Simulation summary

According to r2SCAN shifted to the HSE06 gap, RbCuCl₃ (C2/c, #15) has a direct absorption edge (α = 1 μm⁻¹) of 2.82 eV, a computed absorption onset energy minus bandgap of 0.05 eV, a direct absorption edge (α = 10 μm⁻¹) of 3.09 eV, an α_dir(589 nm) of 0.00 per μm and an ideal PCE at 0.5 μm absorber thickness (direct transitions only) of 6.7 %.